At the r2SCAN+rVV10 level, K2CuGeBr5 (Cmc21) shows an average partial charge on potassium by Bader partitioning of 0.84 e, an average partial charge on copper by Bader partitioning of 0.50 e, an average partial charge on germanium by Bader partitioning of 1.01 e and an average partial charge on bromine by Bader partitioning of -0.64 e.
At the r2SCAN level, Ta2BAs (P63/mmc, No. 194) shows an average partial charge on tantalum by Bader partitioning of 1.48 e, an average partial charge on boron by Bader partitioning of -1.77 e and an average partial charge on arsenic by Bader partitioning of -1.19 e.
At the r2SCAN level, Y4Pt3Zn (Pmm2, No. 25) shows an average partial charge on yttrium by Bader partitioning of 1.69 e, an average partial charge on platinum by Bader partitioning of -1.91 e and an average partial charge on zinc by Bader partitioning of -1.03 e.
According to r2SCAN+rVV10, AgAlCl5 (C2/c) has an average partial charge on silver by Bader partitioning of 0.86 e, an average partial charge on aluminum by Bader partitioning of 2.46 e and an average partial charge on chlorine by Bader partitioning of -0.66 e.
At the r2SCAN+rVV10 level, In2SnBi (P4/mmm) shows an average partial charge on indium by Bader partitioning of 0.16 e, an average partial charge on tin by Bader partitioning of -0.08 e and an average partial charge on bismuth by Bader partitioning of -0.24 e.
According to r2SCAN, ScRu2Al (P4/mmm, No. 123) has an average partial charge on scandium by Bader partitioning of 1.49 e, an average partial charge on ruthenium by Bader partitioning of -1.58 e and an average partial charge on aluminum by Bader partitioning of 1.66 e.
At the r2SCAN level, Zr3O (R-3c, No. 167) shows an average partial charge on zirconium by Bader partitioning of 0.50 e and an average partial charge on oxygen by Bader partitioning of -1.50 e.
According to r2SCAN, InAl3N4 (Cm, No. 8) has an average partial charge on indium by Bader partitioning of 1.54 e, an average partial charge on aluminum by Bader partitioning of 2.48 e and an average partial charge on nitrogen by Bader partitioning of -2.24 e.